First-principles data

* Fr$_{2}$AgScCl$_{6}$ in Fm$\bar{3}$m, cubic: r2SCAN+rVV10 shifted to the HSE06 gap direct-transition absorption onset at α = 10 × 10⁴ cm⁻¹ 5.04 eV, α$_{dir}$(589 nm) 0.00 per μm, theoretical maximum power conversion efficiency of a 0.5 μm thick solar cell from direct absorption 0.0 %
* Zr$_{3}$SnO$_{4}$F$_{6}$ in Fm$\bar{3}$m, cubic: r2SCAN shifted to the HSE06 gap direct-transition absorption onset at α = 10 × 10⁴ cm⁻¹ 4.57 eV, α$_{dir}$(589 nm) 0.00 per μm, theoretical maximum power conversion efficiency of a 0.5 μm thick solar cell from direct absorption 0.0 %